DFT results

B2ONH (C2/m) / r2SCAN+rVV10 / volume of the conventional unit cell (Z = 4): 197.2 Å³
cubic BiLiPtRh (F-43m) / PET-OMAD-S (machine-learned potential) / volume of the conventional unit cell: 257.4 Å³ / number of formula units Z: 4 / volume per atom: 16.09 Å³
rhombohedral BrCdI (R3m) / r2SCAN+rVV10 / volume of the conventional unit cell (hexagonal axes): 581.4 Å³ / number of formula units Z: 6
orthorhombic O2Sn2Ti5V (Amm2) / r²SCAN / volume of the conventional unit cell (Z = 2): 294.5 Å³